Formula; Symmetry; Case; Theory; Remark; Result
monoclinic CsRbSiO₃; #12; -; r2SCAN; -; "energy above hull (E_hull) 16 meV atom⁻¹; atomization energy per atom 4.91 eV atom⁻¹; density 4.16 g/cc"
monoclinic CuGaSiTe₄; #7; -; r2SCAN+rVV10; -; magnetic moment 0.0 Bohr magnetons per atom
NiAu7; Fm-3m; -; r2SCAN; -; DOS at the Fermi level (SOC included) 0.38 per eV per atom
Cs2Ag2US4; C2/m; -; r2SCAN+rVV10; -; "electron mass 2° off the a-axis 2.5 m_0; m_e*[010] 2.9 m_0; electron effective mass m_e* at 2° from the (001) normal 8.5 m_0"
monoclinic C₁₀H₈BrN; #14; -; HSE06; -; "computed minimum direct energy gap 3.03 eV; computed band gap including spin-orbit coupling 3.03 eV"
monoclinic Ti₂Pd₄Cu₃; #12; -; r2SCAN; -; formation energy -0.4 eV atom⁻¹
Be4B6O13; I-43m; temperature: 300; Boltzmann equation in r2SCAN; -; "mean phonon thermal conductivity at room temperature calculated with the r2SCAN functional 12.3 W/mK; smallest eigenvalue of the κ_L tensor at room temperature (r2SCAN-BTE) 12.27 W/mK; κ_L,max/κ_L,min at room temperature (r2SCAN, BTE) 1.00; average relative linewidth ⟨Γ/ω⟩ at room temperature from the r2SCAN phonon Boltzmann equation 1.43 %; r2SCAN BTE coherent share of κ_lat at room temperature 7.20 %"
Ni(111)/Sb₂O₃(100) interface; -; -; r2SCAN+rVV10 with HSE06 band edges; -; n-type Schottky barrier height 1.33 eV
monoclinic Na₃Dy₂TmTe₆; #12; -; r2SCAN+rVV10 shifted to the HSE06 gap; 4f levels left out; "computed offset of the absorption onset above the band gap 1.13 eV; E_onset (direct absorption, α = 10/μm) 3.00 eV; direct absorption coefficient at 589 nm 0.00 per μm; ideal PCE at 0.5 μm absorber thickness (direct transitions only) 3.2 %"
monoclinic VICl; #12; -; r2SCAN+U+rVV10; -; computed bandgap 2.8 eV
triclinic YMnGeO₅; #2; -; DD-r2SCANH; -; "computed widest DOS gap near the Fermi level E_F 3.675 eV; computed energy of the lowest unoccupied state relative to the highest occupied state 3.675 eV; maximum local spin moment 3.466 μ_B"
monoclinic YGaN₂; #10; -; HSE06; doubtful; hole effective mass m_h* harmonically averaged over directions 0.467 m_0